r²SCAN predicts that KOH·H2O (P21/c) has an electron–LO-phonon coupling constant α<sub>e</sub> of 3.52, an E<sub>b</sub> (electron polaron) of 190 meV, an electron polaron effective mass of 1.1 mₑ, a hole Fröhlich coupling constant of 12.0 and a mean longitudinal optical phonon energy of 51 meV.